First-principles data

compound; symmetry; theory; cell volume (Z = 2) [Å³]; volume per atom [Å³]
Cu2ZnSiS4; Pmn21; HSE06; 293.3; 18.33